Computed values

At the DFT-PBE level, tetragonal Rb<sub>6</sub>PbO<sub>5</sub> (I4mm) shows a conventional cell volume (24 atoms) of 538.6 Å³ and a volume per atom of 22.44 Å³.

According to DFT-HSE06, Ag4CaP2 (R-3m) has a unit-cell volume (hexagonal axes, Z = 3) of 398.6 Å³.

At the AM05 level, cubic BaSrCoVO<sub>6</sub> (F-43m) shows a unit cell volume of 446.5 Å³ and a number of atoms in the cell of 40.

At the WC level, L12 TiCo3 (Pm-3m) (remark: doubtful) shows a conventional cell volume (Z = 1) of 44.23 Å³.

According to DFT-PBEsol, tetragonal TiNbCu<sub>2</sub>Si<sub>4</sub> (P4mm) has a unit-cell volume of 108.5 Å³ and a number of atoms in the cell of 8.

At the DFT-r2SCAN level, tetragonal Mo<sub>3</sub>Si<sub>4</sub> (I4/mmm) shows a volume of the unit cell (14 atoms) of 191.4 Å³.

At the DFT-r2SCAN level, tetragonal ZrTiPt<sub>2</sub>Pd<sub>4</sub> (P4/mmm) shows a unit cell volume of 124.1 Å³, a number of formula units Z of 1 and a volume per atom of 15.51 Å³.

At the DFT-HSE06 level, orthorhombic MoAs<sub>2</sub> (molybdenum diarsenide) (Cmc2<sub>1</sub>) shows a volume of the conventional unit cell of 200.1 Å³, a number of formula units Z of 4 and a volume per atom of 16.68 Å³.

According to DFT-PBEsol, tetragonal Ti<sub>4</sub>TaV<sub>3</sub>N<sub>4</sub> (I4mm) has a volume of the conventional unit cell (24 atoms) of 269.5 Å³.

At the DFT-r2SCAN level, low quartz (silica) shows a conventional cell volume of 113.8 Å³ and a number of atoms in the cell of 9.

According to DFT-r2SCAN, trigonal YZrBe<sub>2</sub>Si<sub>2</sub> (P-3m1) has a cell volume V (6 atoms) of 95.64 Å³.

According to DFT-PBEsol, Al10Sb5PAs4 (P1) has a cell volume V of 512.8 Å³ and a number of formula units Z of 1.

According to DFT-r2SCAN, LaNi (Cmcm) has a unit cell volume of 181.9 Å³ and a number of formula units Z of 4.

At the SevenNet-l3i5 (machine-learned potential) level, α-quartz germania shows a volume of the conventional unit cell (Z = 3) of 129.7 Å³.

At the TM level, hexagonal NaScS<sub>2</sub> (P6<sub>3</sub>/mmc) shows a cell volume V (8 atoms) of 160.1 Å³ and a volume per atom of 20.01 Å³.

According to DFT-r2SCAN, triclinic Mg<sub>4</sub>TiN<sub>4</sub> (P-1) has a conventional cell volume of 213.7 Å³ and a number of formula units Z of 2.

At the DFT-r2SCAN level, monoclinic ordered W<sub>0.25</sub>Mo<sub>0.75</sub>N (C2/m) shows a cell volume (16 atoms) of 161.0 Å³.

At the DFT-r2SCAN level, trigonal TiZrC (P3m1) shows a unit cell volume (Z = 1) of 46.21 Å³ and a volume per atom of 15.40 Å³.

At the DFT-r2SCAN level, trigonal AcAgTeO<sub>6</sub> (P312) shows a cell volume V (Z = 1) of 135.2 Å³.

According to PET-MAD-S 1.6 (machine-learned potential), tetragonal KNaPdH<sub>4</sub> (I-4m2) has a unit-cell volume of 225.9 Å³ and a number of formula units Z of 2.

At the DFT-r2SCAN level, rhombohedral Y<sub>3</sub>ScO<sub>6</sub> (R-3) shows a volume of the unit cell (hexagonal axes) of 846.0 Å³ and a number of formula units Z of 6.

According to MS0, orthorhombic CrAu<sub>5</sub> (Pmmm) has a volume of the unit cell (Z = 1) of 98.79 Å³ and a volume per atom of 16.47 Å³.

At the PET-OMAD-S (machine-learned potential) level, orthorhombic ScInAlN<sub>3</sub> (Imm2) shows a unit-cell volume (Z = 2) of 129.0 Å³ and a volume per atom of 10.75 Å³.

At the DFT-r2SCAN level, monoclinic KLaPdO<sub>3</sub> (C2/m) shows a cell volume of 384.5 Å³ and a number of atoms in the cell of 24.

According to PET-OMAD-S (machine-learned potential), rhombohedral ordered Ga<sub>0.2</sub>Al<sub>0.8</sub>P (R3m) has a unit-cell volume (hexagonal axes, 30 atoms) of 611.9 Å³.

At the DFT-PBEsol level, tetragonal Mg<sub>2</sub>Cu<sub>3</sub>O<sub>5</sub> (I-4m2) shows a conventional cell volume of 228.2 Å³ and a number of atoms in the cell of 20.

According to DFT-r2SCAN, orthorhombic Ag<sub>5</sub>CuSn<sub>2</sub> (Pmm2) has a unit-cell volume (Z = 1) of 144.8 Å³.

At the PBEsol+D3(BJ) level, wurtzite GaP (P63mc) shows a volume of the conventional unit cell (Z = 2) of 79.92 Å³.

According to DFT-HSE06, cubic Rb<sub>2</sub>KRhF<sub>6</sub> (Fm-3m) has a cell volume (40 atoms) of 721.9 Å³.

At the r2SCAN+rVV10 level, CuHg2AlS4 (I-42m) shows a volume of the unit cell of 345.1 Å³, a number of formula units Z of 2 and a volume per atom of 21.57 Å³.

According to DFT-PBE, rhombohedral Na<sub>3</sub>Au<sub>3</sub>Sb<sub>2</sub> (R-3m) has a conventional cell volume (hexagonal axes, 24 atoms) of 617.6 Å³ and a volume per atom of 25.73 Å³.

At the LDA+U+SOC level, tetragonal K<sub>2</sub>UO<sub>4</sub> (potassium uranate) (I4/mmm) shows a cell volume V of 236.4 Å³ and a number of atoms in the cell of 14.